DFT results

We ran DFT (r2SCAN) on Ba$_2$AgCuS$_2$F$_2$ (P-4m2, no. 115) and found that its mean electronic permittivity is 4.83.
We ran r2SCAN+rVV10 and r2SCAN on Mo$_3$Te$_2$Se$_4$ (P3m1, no. 156) and found that its mean electronic permittivity is 13.52.
We ran DFT (r2SCAN) on pyrochlore scandium disilicate (Fd-3m, no. 227) and found that its mean electronic permittivity is 4.11.
When MgTe (F-43m) is calculated with DFT (r2SCAN), the mean electronic permittivity is 5.00, the mean static permittivity is 7.1, the mean polar phonon is 37 meV and the mean phonon is 20 meV. When MgTe (β, wurtzite, P63mc) is measured, the static permittivity is 6.1.